Calculated properties

## 49SiO2-26SrO-25MgO glass (mol%)
r2SCAN results
remark: a learned potential made the glass
theoretical electronic band gap taking tail states into account: 4.313 eV

## Ba4SrB3N6 (space group Im-3m), neutral O interstitial, 28-atom cell, from the pure elements
SCAN+rVV10 results
remark: doubtful: it includes the strain energy of another functional's geometry
E_form: -5.87 eV

## (001)-oriented Cu2CoSnSe4 surface (space group I-42m, tetragonal), top layer half a plane of Cu, then 2 Se
r2SCAN results
directionally averaged tensile surface stress: 0.0 N/m

## wurtzite BeS
r²SCAN+rVV10 with the gap of HSE06, with independent particles results
largest principal refractive index in the long-wavelength limit: 2.24
single-oscillator energy E_0: 8.7 eV

## henmilite (Ca2Cu[B(OH)4]2(OH)4) (space group P-1)
HSE06 results
ε_∞: 2.54
real part of the refractive index: 1.59
birefringence: 0.044
reflectivity below the band gap: 0.052
α_e: 19.6 Å³ per formula unit
lab value: refractive index = 1.608 (henmilite, at 589 nm, middle principal value)

## tetragonal Nb3B2(100)/chalcopyrite-type ZnSnSb2(100)
r²SCAN+rVV10 results
remark: this method failed a lab check: work of separation
ideal work of separation (W_sep): 2.72 J/m2

## hcp Ir (space group P63/mmc), +1.2% biaxial strain in the (11-20) plane
OFR2 results
near-Fermi-level density of states (DOS, window half-width ≈ 0.2 eV): 1.207 states/eV per atom
⟨v_F⟩: 5.249 10⁵ m/s
strain energy E_s: 8.743 meV/atom
avg. in-plane stress (+ = tension): 8.175 GPa

## CaMnTi2O6 (space group P42mc)
HSE06 results
max abs(m) in Mn atomic spheres: 4.22 μB

## KZn4P3 (space group R-3m, rhombohedral)
HSE06 results
theoretical energy gap: 1.20 eV

## amorphous La88Si12 oxide
r²SCAN+rVV10 results
remark: a learned potential made the glass
optical relative permittivity ε_opt: 4.11
static dielectric constant: 24.8

## TaNbGe2As2 (space group P4mm)
r2SCAN results
ħω_p (intraband, unscreened): 2.56 eV
minimum principal-axis bare plasma energy ħω_p,min: 2.27 eV
lowest volume plasmon energy E_p: 19.76 eV
total solar absorptance of an opaque surface: 52 %
visible transmittance T_vis at a film thickness of 10 nm: 20 %
spectral width of the indefinite-permittivity range: 0.00 eV

## BaScGa (space group P4/nmm, tetragonal)
r2SCAN results
Im ε_inter at ħω = 0.5 eV: 18
Im ε_inter at ħω = 0.75 eV: 18
Im ε_inter at ħω = 1 eV: 26
Im ε_inter at ħω = 1.25 eV: 19
Im ε_inter at ħω = 1.5 eV: 16
Im ε_inter at ħω = 2 eV: 17